Calculated properties

C2H5Cl [#14] by r2SCAN+rVV10 => distance between the nearest carbon and hydrogen atoms 1.09 angstrom, distance between the nearest carbon and chlorine atoms 1.82 angstrom
TeO3 [R-3c] by r²SCAN => rate of change of band-gap energy with temperature at 300 K -0.77 meV/K, zero-point renormalization of the band gap -480 meV, ΔEg at 300 K relative to the static-lattice gap -601 meV, Eg(300 K) − Eg(0 K) -121 meV, average high-frequency dielectric constant ε∞ 4.50
Ge15C [P1], neutral Ge vacancy (site 2 of 15), 32-atom cell, Ge-rich by r²SCAN => energy of formation 2.87 eV
MoPd4Pt4 [#139] by r²SCAN => ΔHf -0.17 eV/atom